Calculated properties

## Ti2TaCrC2 in P63/mmc
DFT (PBEsol) results
unit cell volume (12 atoms): 146.3 Å³